Simulation summary

Calculations on AuPd8Te2 (C2/m, #12) with r²SCAN yield a net moment of 0.00 μB/formula unit.
Calculations on CuCd2GaO4 (I-42m) with r²SCAN yield a magnetic moment of 0.15 μB per formula unit.